DFT results

ordered Ta3W0.5Mo0.5 [I4/mmm, no. 139] | DFT (PBEsol) | unit cell volume 272.8 Å³ | number of atoms in the cell 16
GeMnNb2 [Ama2, no. 40] | r2SCAN meta-GGA (remark: doubtful: a missing or small moment may come from starting with too little spin, or none) | unit cell volume (Z = 4) 240.8 Å³ | volume per atom 15.05 Å³
AlAuS2 [C2, no. 5] | PBE0 | unit cell volume (Z = 4) 367.3 Å³
Mn3Na2NbO8 [R-3m, no. 166] | MACE-MPA-0 (machine-learned potential) (remark: not the ground state) | unit cell volume (hexagonal axes, 42 atoms) 534.5 Å³ | volume per atom 12.73 Å³
CSi6Sn [R3m, no. 160] | DFT-LDA | unit cell volume (hexagonal axes, 24 atoms) 438.6 Å³
NbSe4W [P-6m2, no. 187] | rVV10 | unit cell volume (6 atoms) 132.8 Å³
HfO7Sr3Ti [I4mm, no. 107] | DFT (PBEsol) | unit cell volume (Z = 2) 328.5 Å³ | volume per atom 13.69 Å³
hcp La [P63/mmc] | DFT-LDA | unit cell volume 65.13 Å³ | number of atoms in the cell 2
AuKTe [P6_3/mmc, no. 194] | HSE06 hybrid DFT | unit cell volume (Z = 2) 191.6 Å³ | volume per atom 31.94 Å³
Mg2CdZnO4 [P3m1] | DFT-LDA | unit cell volume 100.7 Å³ | number of formula units Z 1
HgMg4O6Zn [P-3m1, no. 164] | DFT-LDA | unit cell volume 118.0 Å³ | number of formula units Z 1
FrHgSe3Y [Cmcm, no. 63] | r²SCAN+rVV10 | unit cell volume 758.2 Å³ | number of formula units Z 4